Calculated properties

crystal & symmetry & system & method & result \\
\hline
Pd9Sb2Te & P4/mmm, no. 123 & - & r²SCAN & atomic volume 17 Å^3/atom \\
GaAl3P3As & P3m1, no. 156 & (11-20) slab, 3.9 Å film & HISS & computed band-gap energy 3.1 eV \\